Co3SnTe5 (No. 10) / r2SCAN / hull distance 22 meV per atom / energy of cohesion 3.35 eV atom⁻¹ / DOS at EF 0.33 per eV per atom / unrenormalised electronic heat capacity coefficient 7.02 mJ/(mol K²) / mass per unit volume 8.00 g cm⁻³ / ΔEf with SOC -0.145 eV atom⁻¹
KCeRhS3 (No. 11) / r2SCAN+rVV10 / hull distance 160 meV per atom / energy of cohesion 4.85 eV atom⁻¹ / DOS at EF 0.46 per eV per atom / unrenormalised electronic heat capacity coefficient 6.48 mJ/(mol K²) / mass per unit volume 4.15 g cm⁻³
Ti3VTe8 (R-3m), sheet, 1 layer / PBEsol+DMFT / electronic specific-heat coefficient γ 44.35 mJ/(mol K²)
filled skutterudite LaFe4As12 (No. 204) / r2SCAN / hull distance 0.0 meV per atom / energy of cohesion 3.69 eV atom⁻¹ / DOS at EF 0.41 per eV per atom / unrenormalised electronic heat capacity coefficient 16.5 mJ/(mol K²) / mass per unit volume 7.31 g cm⁻³; vs observed: Sommerfeld coefficient 134 mJ/(mol K²) (from fit above the magnetic ordering temperature, specific heat)
CsCr5S8 (No. 12) / r2SCAN / molar heat capacity at constant volume at 50 K 53 J/(mol K) / molar heat capacity at constant volume at 100 K 154 J/(mol K) / molar heat capacity at constant volume at 200 K 270 J/(mol K) / molar heat capacity at constant volume at 298 K 309 J/(mol K) / molar heat capacity at constant volume at 600 K 339 J/(mol K) / molar heat capacity at constant volume at 1000 K 346 J/(mol K)
Cu3Au2Zn2 (C2/m) / r2SCAN / hull distance 75 meV per atom / energy of cohesion 3.13 eV atom⁻¹ / DOS at EF 0.26 per eV per atom / unrenormalised electronic heat capacity coefficient 4.34 mJ/(mol K²) / mass per unit volume 12.15 g cm⁻³ / ΔEf with SOC -0.073 eV atom⁻¹
Sr6NiIn2 (No. 14) / r2SCAN / hull distance 115 meV per atom / energy of cohesion 2.45 eV atom⁻¹ / DOS at EF 0.61 per eV per atom / unrenormalised electronic heat capacity coefficient 12.87 mJ/(mol K²) / mass per unit volume 3.85 g cm⁻³
Ta2WSeS5 (No. 8) / r2SCAN+rVV10 / hull distance 21 meV per atom / energy of cohesion 5.84 eV atom⁻¹ / DOS at EF 0.52 per eV per atom / unrenormalised electronic heat capacity coefficient 10.98 mJ/(mol K²) / mass per unit volume 7.46 g cm⁻³ / ΔEf with SOC -1.043 eV atom⁻¹
La3Pd4Si4 (No. 71) / r2SCAN / hull distance 0.0 meV per atom / energy of cohesion 5.25 eV atom⁻¹ / DOS at EF 0.68 per eV per atom / unrenormalised electronic heat capacity coefficient 17.7 mJ/(mol K²) / mass per unit volume 7.02 g cm⁻³
MgGaAlTeSe3 (P1) / r2SCAN+rVV10 / molar heat capacity at constant volume at 50 K 56.7 J/(mol K) / molar heat capacity at constant volume at 100 K 105.7 J/(mol K) / molar heat capacity at constant volume at 200 K 148.4 J/(mol K) / molar heat capacity at constant volume at 298 K 161.7 J/(mol K) / molar heat capacity at constant volume at 600 K 170.8 J/(mol K) / molar heat capacity at constant volume at 1000 K 173.6 J/(mol K)
NbCo3Ga2 (No. 123) / r2SCAN / hull distance 114 meV per atom / energy of cohesion 4.56 eV atom⁻¹ / DOS at EF 0.40 per eV per atom / unrenormalised electronic heat capacity coefficient 5.64 mJ/(mol K²) / mass per unit volume 8.93 g cm⁻³
perovskite CaMoO3 / r2SCAN+U / molar heat capacity at constant volume at 50 K 11.0 J/(mol K) / molar heat capacity at constant volume at 100 K 39.0 J/(mol K) / molar heat capacity at constant volume at 200 K 79.0 J/(mol K) / molar heat capacity at constant volume at 298 K 98.0 J/(mol K) / molar heat capacity at constant volume at 600 K 116.5 J/(mol K) / molar heat capacity at constant volume at 1000 K 121.5 J/(mol K)